First-principles data

Crystal; Space group; Case; Theory; Calculated maximum gap around the Fermi energy [eV]; Calculated highest occupied to lowest unoccupied eigenvalue gap [eV]
hafnium tin selenide Hf₃SnSe₈; P2/m; neutral H interstitial defect, 24-atom host supercell; HSE06+D3(BJ); 0.382; 0.000